compound; space group; theory; remark; result
Sr2TiRh4As3; P-4m2; DFT-r2SCAN; -; "field gradient Vzz (Sr) 1.23 ×10²¹ V/m²; field gradient's asymmetry (Sr) 0.60; quadrupole coupling size (Sr) 9.05 MHz; highest NQR line (Sr) 1.46 MHz; field gradient Vzz (Ti) 1.56 ×10²¹ V/m²; field gradient's asymmetry (Ti) 0.00"
C49 ZrSi2(010) on hexagonal GaN(10-10); -; r2SCAN+rVV10; this method failed a lab check: work of separation; work of separation 2.64 J/m²